DFT results

| Crystal | Method | Remark | E_b [meV/Å^2] | Interface spacing [angstrom] | Interfacial dipole shift [eV] |
|---|---|---|---|---|---|
| PtTeS/WS2 vdW heterojunction | r²SCAN+rVV10 | - | 16.3 | 3.36 | 0.119 |
| WSTe/BiTeI vdW heterojunction | r²SCAN+rVV10 | unreliable, as it has next to no gap | 13.8 | 3.83 | -0.142 |